First-principles data

| Compound | Space group | System | Functional | Remark | Result |
|---|---|---|---|---|---|
| CuZn2AlSe4 | I-42m | p-type carriers | r2SCAN with spin–orbit coupling | - | maximum power factor per unit relaxation time (PF/τ) for Seebeck magnitudes ≥ 100 μV/K at 300 K 13 ×10¹⁰ W/(m K² s) |
| Sr3Sn2O7 | Cmcm | conduction-band electrons | r2SCAN with spin–orbit coupling | - | highest power factor normalised by the relaxation time at 300 K 2.8 ×10¹⁰ W/(m K² s); highest power factor normalised by the relaxation time at 600 K 7.7 ×10¹⁰ W/(m K² s); highest power factor normalised by the relaxation time at 900 K 13 ×10¹⁰ W/(m K² s) |
| disilver sulfide | Cmcm | p-type carriers | r2SCAN with spin–orbit coupling | - | highest power factor normalised by the relaxation time at 300 K 28 ×10¹⁰ W/(m K² s); highest power factor normalised by the relaxation time at 600 K 67 ×10¹⁰ W/(m K² s); highest power factor normalised by the relaxation time at 900 K 98 ×10¹⁰ W/(m K² s) |
| InAlO3 | R-3 | p-type carriers | HSE06 with spin–orbit coupling | - | highest power factor normalised by the relaxation time at 300 K 27 ×10¹⁰ W/(m K² s); highest power factor normalised by the relaxation time at 600 K 53 ×10¹⁰ W/(m K² s); highest power factor normalised by the relaxation time at 900 K 64 ×10¹⁰ W/(m K² s) |
| Bi2TeS2 | R3m | electrons | HSE06 with spin–orbit coupling | - | highest power factor normalised by the relaxation time at 300 K 1.9 ×10¹⁰ W/(m K² s); highest power factor normalised by the relaxation time at 600 K 6.3 ×10¹⁰ W/(m K² s); highest power factor normalised by the relaxation time at 900 K 12 ×10¹⁰ W/(m K² s) |
| BaSrHf2O6 | I-42m | p-type carriers | HSE06 with spin–orbit coupling | - | highest power factor normalised by the relaxation time at 300 K 31 ×10¹⁰ W/(m K² s); highest power factor normalised by the relaxation time at 600 K 57 ×10¹⁰ W/(m K² s); highest power factor normalised by the relaxation time at 900 K 69 ×10¹⁰ W/(m K² s) |
| chalcopyrite-ordered Ga2SbAs | - | p-type carriers | r2SCAN with spin–orbit coupling | The undoped crystal's own electrons and holes change the coefficient by 10 μV/K or more up to 10¹⁸ per cm³ at 900 K, and the second set's often at heavier doping and lower temperature too. Those values hang on the gap, and on giving electrons and holes the same relaxation time. r2SCAN usually makes a gap too narrow. HSE06 gives these bands a gap of 0.97 eV | highest power factor normalised by the relaxation time at 300 K 5.5 ×10¹⁰ W/(m K² s); highest power factor normalised by the relaxation time at 600 K 21 ×10¹⁰ W/(m K² s); highest power factor normalised by the relaxation time at 900 K 43 ×10¹⁰ W/(m K² s) |
| CsSb2S4 | P-1 | p-type carriers | r2SCAN with spin–orbit coupling | - | highest power factor normalised by the relaxation time at 600 K 14 ×10¹⁰ W/(m K² s); highest power factor normalised by the relaxation time at 900 K 18 ×10¹⁰ W/(m K² s) |
| AgInSeS | Cc | holes | r2SCAN with spin–orbit coupling | The undoped crystal's own electrons and holes change the coefficient by 10 μV/K or more up to 10¹⁹ per cm³ at 900 K, and the second set's often at heavier doping and lower temperature too. Those values, of which some even have their sign reversed, hang on the gap, and on giving electrons and holes the same relaxation time. r2SCAN usually makes a gap too narrow. HSE06 gives these bands a gap of 1.22 eV | maximum power factor per unit relaxation time (PF/τ) for Seebeck magnitudes ≥ 100 μV/K at 300 K 8.8 ×10¹⁰ W/(m K² s) |
| Ba2Ag2SbP | P-6m2 | p-type carriers | HSE06 with spin–orbit coupling | - | highest power factor normalised by the relaxation time at 300 K 2.5 ×10¹⁰ W/(m K² s); highest power factor normalised by the relaxation time at 600 K 9.2 ×10¹⁰ W/(m K² s); highest power factor normalised by the relaxation time at 900 K 18 ×10¹⁰ W/(m K² s) |
| NaSr3NbO6 | R-3c | conduction-band electrons | r2SCAN with spin–orbit coupling | - | highest power factor normalised by the relaxation time at 300 K 18 ×10¹⁰ W/(m K² s); highest power factor normalised by the relaxation time at 600 K 25 ×10¹⁰ W/(m K² s); highest power factor normalised by the relaxation time at 900 K 26 ×10¹⁰ W/(m K² s) |
| RbZnBe3F9 | P-6c2 | conduction-band electrons | r2SCAN with spin–orbit coupling | - | highest power factor normalised by the relaxation time at 300 K 3.2 ×10¹⁰ W/(m K² s) |
| Cd(C4H3N2Cl)2(SCN)2 | P-1 | p-type carriers | r2SCAN with spin–orbit coupling | The holes are so heavy that they may hop rather than move in bands, which the calculation assumes | highest power factor normalised by the relaxation time at 300 K 7.7 ×10¹⁰ W/(m K² s); highest power factor normalised by the relaxation time at 600 K 6.8 ×10¹⁰ W/(m K² s); highest power factor normalised by the relaxation time at 900 K 6.3 ×10¹⁰ W/(m K² s) |
| SrZnTeO5 | C2/c | p-type carriers | r2SCAN with spin–orbit coupling | - | highest power factor normalised by the relaxation time at 300 K 22 ×10¹⁰ W/(m K² s); highest power factor normalised by the relaxation time at 600 K 32 ×10¹⁰ W/(m K² s); highest power factor normalised by the relaxation time at 900 K 32 ×10¹⁰ W/(m K² s) |
| Sm2O2(CN2) | P-3m1 | p-type carriers | r2SCAN with spin–orbit coupling | - | highest power factor normalised by the relaxation time at 300 K 18 ×10¹⁰ W/(m K² s); highest power factor normalised by the relaxation time at 600 K 42 ×10¹⁰ W/(m K² s); highest power factor normalised by the relaxation time at 900 K 54 ×10¹⁰ W/(m K² s) |
| SrZr(PO4)2 | P-1 | p-type carriers | r2SCAN with spin–orbit coupling | The holes are so heavy that they may hop rather than move in bands, which the calculation assumes | highest power factor normalised by the relaxation time at 300 K 6.4 ×10¹⁰ W/(m K² s); highest power factor normalised by the relaxation time at 600 K 12 ×10¹⁰ W/(m K² s); highest power factor normalised by the relaxation time at 900 K 14 ×10¹⁰ W/(m K² s) |
| HfZr3S8 | R-3m | conduction-band electrons | r2SCAN with spin–orbit coupling | The undoped crystal's own electrons and holes change the coefficient by 10 μV/K or more up to 10¹⁸ per cm³ at 900 K, and the second set's often at heavier doping and lower temperature too. Those values hang on the gap, and on giving electrons and holes the same relaxation time. r2SCAN usually makes a gap too narrow. HSE06 gives these bands a gap of 1.60 eV | highest power factor normalised by the relaxation time at 300 K 14 ×10¹⁰ W/(m K² s); highest power factor normalised by the relaxation time at 600 K 39 ×10¹⁰ W/(m K² s); highest power factor normalised by the relaxation time at 900 K 67 ×10¹⁰ W/(m K² s) |
| Cu2ZrS3 | C2/m | electrons | r2SCAN with spin–orbit coupling | The undoped crystal's own electrons and holes change the coefficient by 10 μV/K or more up to 10¹⁸ per cm³ at 600 K and up to 10¹⁹ at 900 K, and the second set's often at heavier doping and lower temperature too. Those values hang on the gap, and on giving electrons and holes the same relaxation time. r2SCAN usually makes a gap too narrow | maximum power factor per unit relaxation time (PF/τ) for Seebeck magnitudes ≥ 100 μV/K at 300 K 5.8 ×10¹⁰ W/(m K² s) |
| Ba2SeO5 | I4mm | conduction-band electrons | HSE06 with spin–orbit coupling | - | highest power factor normalised by the relaxation time at 300 K 3.3 ×10¹⁰ W/(m K² s); highest power factor normalised by the relaxation time at 600 K 9.1 ×10¹⁰ W/(m K² s); highest power factor normalised by the relaxation time at 900 K 16 ×10¹⁰ W/(m K² s) |
| KScO2 | R-3m | conduction-band electrons | r2SCAN with spin–orbit coupling | - | highest power factor normalised by the relaxation time at 300 K 13 ×10¹⁰ W/(m K² s); highest power factor normalised by the relaxation time at 600 K 35 ×10¹⁰ W/(m K² s); highest power factor normalised by the relaxation time at 900 K 61 ×10¹⁰ W/(m K² s) |
| Sr2MgSb2 | Cmc2_1 | conduction-band electrons | r2SCAN with spin–orbit coupling | - | highest power factor normalised by the relaxation time at 300 K 4.4 ×10¹⁰ W/(m K² s); highest power factor normalised by the relaxation time at 600 K 13 ×10¹⁰ W/(m K² s); highest power factor normalised by the relaxation time at 900 K 23 ×10¹⁰ W/(m K² s) |
| Ba3B2N4 | P212121 | holes | r2SCAN with spin–orbit coupling | The holes are so heavy that they may hop rather than move in bands, which the calculation assumes | highest power factor normalised by the relaxation time at 300 K 9.2 ×10¹⁰ W/(m K² s); highest power factor normalised by the relaxation time at 600 K 10 ×10¹⁰ W/(m K² s); highest power factor normalised by the relaxation time at 900 K 9.9 ×10¹⁰ W/(m K² s) |
| Mg6SiO8 | Fm-3m | conduction-band electrons | HSE06 with spin–orbit coupling | - | highest power factor normalised by the relaxation time at 300 K 2.6 ×10¹⁰ W/(m K² s); highest power factor normalised by the relaxation time at 600 K 7.2 ×10¹⁰ W/(m K² s); highest power factor normalised by the relaxation time at 900 K 13 ×10¹⁰ W/(m K² s) |
| C4H12N12Na2O6 | C2/m | electrons | r2SCAN with spin–orbit coupling | The electrons are so heavy that they may hop rather than move in bands, which the calculation assumes | highest power factor normalised by the relaxation time at 300 K 0.60 ×10¹⁰ W/(m K² s); highest power factor normalised by the relaxation time at 600 K 0.31 ×10¹⁰ W/(m K² s); highest power factor normalised by the relaxation time at 900 K 0.21 ×10¹⁰ W/(m K² s) |